Task: estimate the r²SCAN result for the (111) surface of GdB6 (Pm-3m) (ending in 3 B over Gd).
Answer: site-projected magnetic moment of the outermost Gd atoms 6.96 μ_B

Task: estimate the r²SCAN result for ErFe₂Si₂(103) surface (I4/mmm) (outermost layer Fe, subsurface Si) (remark: 4f moments left out).
Answer: site-projected magnetic moment of the outermost Fe atoms 2.53 μ_B

Q: What does r²SCAN give for Bi₄MnS₇(010) surface (C2/m) (outermost layer Bi₄MnS₇, subsurface Bi₄MnS₇)?
A: The site-projected magnetic moment of the outermost Mn atoms is 4.14 μ_B.

Q: What does r²SCAN give for Mn₃Ta₂S₈(100) surface (Pbam) (outermost layer S, subsurface Mn, S, S, Ta and S)?
A: The site-projected magnetic moment of the outermost Mn atoms is 3.26 μ_B.

Q: What does r2SCAN+U give for a (010) slab of steedeite (NaMn₂H₂Si₃BO₁₁) (outermost layer O, subsurface 2 O)?
A: The site-projected magnetic moment of the outermost Mn atoms is 4.01 μ_B.

Q: What does r²SCAN give for Ni(111) surface (Fm3̄m) (outermost layer Ni, subsurface Ni)?
A: The site-projected magnetic moment of the outermost Ni atoms is 0.86 μ_B.

Task: estimate the r²SCAN result for Sc₅TiZn₆(010) surface (Cmmm) (outermost layer Sc₂Zn₂, subsurface ScTiZn₂).
Answer: site-projected magnetic moment of the outermost Ti atoms 1.17 μ_B

Q: What does r²SCAN give for DyCoC(001) surface (P4₂/mmc) (outermost layer half a layer of Dy, subsurface CoC) (remark: 4f moments left out)?
A: The site-projected magnetic moment of the outermost Co atoms is 1.31 μ_B.

Task: estimate the r²SCAN result for ZrCoIrIn(100) surface (F4̄3m) (outermost layer half a layer of CoIr, subsurface ZrIn).
Answer: site-projected magnetic moment of the outermost Co atoms 1.61 μ_B

Task: estimate the r²SCAN result for Co₃FeS₄(110) surface (P4̄3m) (outermost layer half a layer of Co₂S₂, subsurface CoFeS₂).
Answer: site-projected magnetic moment of the outermost Co atoms 2.02 μ_B and site-projected magnetic moment of the outermost Fe atoms 2.97 μ_B

Q: What does r²SCAN give for EuCdSn(101̄0) surface (P6₃mc) (outermost layer half a layer of Eu, subsurface CdSn)?
A: The site-projected magnetic moment of the outermost Eu atoms is 6.93 μ_B.

Task: estimate the r2SCAN+U+rVV10 result for CsNiBr₃(101̄1) surface (P6₃/mmc) (outermost layer 0.5 Br (out of 2 Br), subsurface half a layer of Ni, 1.5 Br (out of 2 Br) and CsBr).
Answer: site-projected magnetic moment of the outermost Ni atoms 1.63 μ_B

Task: estimate the r²SCAN result for ScCoP(001) surface (Pnma) (outermost layer Sc, subsurface P).
Answer: site-projected magnetic moment of the outermost Co atoms 1.50 μ_B

Q: What does r²SCAN give for MoRuP(210) surface (Pnma) (outermost layer P, subsurface Mo)?
A: The site-projected magnetic moment of the outermost Mo atoms is 0.82 μ_B.

Task: estimate the r2SCAN+U result for Cs₃MnO₃(011) surface (P1̄) (outermost layer Cs, subsurface Cs and Cs) (remark: The ionisation energy lies outside the usual range, so it may be wrong).
Answer: site-projected magnetic moment of the outermost Mn atoms 3.15 μ_B

Q: What does r²SCAN give for Y₂FeC₄(010) surface (Ibam) (outermost layer Y, subsurface C)?
A: The site-projected magnetic moment of the outermost Fe atoms is 0.61 μ_B.

Q: What does r2SCAN+U give for SrNi₂(PO₄)₂(001) surface (P1̄) (outermost layer Sr, subsurface 2 O)?
A: The site-projected magnetic moment of the outermost Ni atoms is 1.69 μ_B.

Q: What does r²SCAN give for Ba₃Cr₂S₆(112̄0) surface (R3̄c) (outermost layer 2 Ba, subsurface 2 S)?
A: The site-projected magnetic moment of the outermost Cr atoms is 2.75 μ_B.

Q: What does r2SCAN+U give for LTO La₂NiO₄(110) surface (outermost layer half a layer of Ni, subsurface La)?
A: The site-projected magnetic moment of the outermost Ni atoms is 1.44 μ_B.

Q: What does r²SCAN give for Ca₂MnIr₃(101̄1) surface (R3̄m) (outermost layer half a layer of Ir, subsurface Ca)?
A: The site-projected magnetic moment of the outermost Mn atoms is 3.69 μ_B.

Task: estimate the r2SCAN+rVV10 result for PuSbTe(001) surface (P4/nmm) (outermost layer Te, subsurface Pu).
Answer: site-projected magnetic moment of the outermost Pu atoms 5.01 μ_B

Task: estimate the r²SCAN result for GdNiP(101̄4) surface (P6₃/mmc) (outermost layer NiP, subsurface 2 Gd).
Answer: site-projected magnetic moment of the outermost Gd atoms 7.12 μ_B

Task: estimate the r²SCAN result for EuCu₂Sn₂(401̄) surface (C2/m) (outermost layer Cu, subsurface EuSn₂).
Answer: site-projected magnetic moment of the outermost Eu atoms 6.83 μ_B

Q: What does r2SCAN+U give for AlVSbO₆(100) surface (P4₂nm) (outermost layer 3 O, subsurface AlVSb)?
A: The site-projected magnetic moment of the outermost V atoms is 0.74 μ_B.